{"compound": "η-AuSn4", "space_group": "Ccce", "method": "r²SCAN", "volume of the conventional unit cell [Å³]": 510.7, "number of atoms in the cell": 20}
{"compound": "monoclinic SnIn₂O₅", "space_group": "Cc", "method": "r²SCAN+rVV10", "unit cell volume (32 atoms) [Å³]": 409.9}
{"compound": "cubic Mo₄GaS₈", "space_group": "F4̄3m", "method": "B3LYP", "unit cell volume (52 atoms) [Å³]": 977.1}
{"compound": "rhombohedral V₃MnNa₂O₈", "space_group": "R3", "method": "PBE", "remark": "not the ground state", "cell volume V (hexagonal axes, Z = 3) [Å³]": 482.5}